At the r2SCAN meta-GGA level, SrCaZnAl (Amm2) (remark: metallic, and in good metals electrons carry most of the heat) shows a ratio of bulk to shear moduli (K/G) of 1.73, a longitudinal acoustic velocity of 4.33 km/s, a transverse acoustic velocity of 2.48 km/s, an average speed of sound of 2.75 km/s, a θ_Debye of 264 K and a κ_min of 0.54 W/m·K.